DFT results

Formula, Symmetry, Functional, Result
HgCl2, "Pnma, No. 62", rev-vdW-DF2, unit cell volume (12 atoms) 330.5 Å³
Mg4HfZrO8, "C2/m, No. 12", MACE-MPA-0 (machine-learned potential), unit cell volume 339.1 Å³; number of atoms in the cell 28
PbZn2, "P6_3/mmc, No. 194", optB86b-vdW, unit cell volume (12 atoms) 242.8 Å³
Tm, "R-3m, No. 166", r2SCAN, "unit cell volume (hexagonal axes, 9 atoms) 273.0 Å³"